First-principles data

formula & symmetry & case & theory & energy relative to the P1 order with 50% unlike pairs [meV/atom] \\
\hline
As1 In3 Te4 Zn1 & #1 & 39% unlike-species pairs, P1 ordering & HSE06 & 8.032 \\